DFT results

## SrLaCrO₄ (strontium lanthanum chromium oxide) (I4mm)
r2SCAN+U and HSE06 results
maximum polar LO phonon wavenumber: 744 cm⁻¹

## CrZr₆I₁₂ (chromium zirconium iodide) (R3̄)
r2SCAN and r2SCAN+rVV10 results
maximum polar LO phonon wavenumber: 388 cm⁻¹

## CaGd2O4 (Fd-3m)
r2SCAN and HSE06 results
maximum polar LO phonon wavenumber: 563 cm⁻¹

## Zn2SeS (P3m1)
DFT (r2SCAN) results
maximum polar LO phonon wavenumber: 334 cm⁻¹

## Li₂ZnCl₄ (lithium tetrachlorozincate) (Fd3̄m)
DFT (r2SCAN) results
maximum polar LO phonon wavenumber: 368 cm⁻¹

## Ag₆TeO₆ (silver orthotellurate) (R3̄)
DFT (r2SCAN) results
maximum polar LO phonon wavenumber: 599 cm⁻¹

## Nd2AlO3N (I4mm)
DFT (r2SCAN) results
maximum polar LO phonon wavenumber: 751 cm⁻¹

## In2SiSeS2 (P-1)
r2SCAN and r2SCAN+rVV10 results
maximum polar LO phonon wavenumber: 546 cm⁻¹

## Sr2ZrTiO6 (I4/m)
DFT (r2SCAN) results
remark: has imaginary modes
maximum polar LO phonon wavenumber: 750 cm⁻¹

## Sr2CaSb2 (P-3m1)
r2SCAN and r2SCAN+rVV10 results
maximum polar LO phonon wavenumber: 177 cm⁻¹

## MgZnGeO₄ (P4₁22)
DFT (r2SCAN) results
maximum polar LO phonon wavenumber: 738 cm⁻¹

## Ni₄Ta₂O₉ (nickel tantalum oxide) (P3̄c1)
r2SCAN+U and HSE06 results
maximum polar LO phonon wavenumber: 786 cm⁻¹